DFT results

ordered Hf<sub>0.75</sub>Zr<sub>0.25</sub>S<sub>0.5</sub>SeTe<sub>0.5</sub> [Cm, #8]; rVV10; unit cell volume (24 atoms) 647.5 Å³